tetragonal KAmW₄O₁₂ (potassium americium tungsten oxide) (No. 123) | r2SCAN+U | 3p-projected electron count per K site in the occupied bands 5.9 | DOS-weighted average of E − EF over occupied K 3p states -13.96 eV | 6d-projected electron count per Am site in the occupied bands 0.9 | DOS-weighted average of E − EF over occupied Am 6d states -6.06 eV | 5f-projected electron count per Am site in the occupied bands 6.7 | DOS-weighted average of E − EF over occupied Am 5f states -0.41 eV
monoclinic La₂Fe intermetallic (No. 12) | r²SCAN | 5d-projected electron count per La site in the occupied bands 2.4 | DOS-weighted average of E − EF over occupied La 5d states -1.24 eV | 4f-projected electron count per La site in the occupied bands 0.1 | DOS-weighted average of E − EF over occupied La 4f states -0.94 eV | 3d-projected electron count per Fe site in the occupied bands 6.7 | DOS-weighted average of E − EF over occupied Fe 3d states -2.27 eV